Crystal & Space group & Theory & Result \\
\hline
WMoCSi & Pmm2 & LDA & average DOS within approximately ±0.2 eV of the Fermi level 0.450 states/eV per atom; mean magnitude of the group velocity on the Fermi surface 4.070 10⁵ m/s \\
scandium trihydride (ScH$_3$) & R$\bar{3}$c & r2SCAN & magnetic moment 0.00 μ_B/atom \\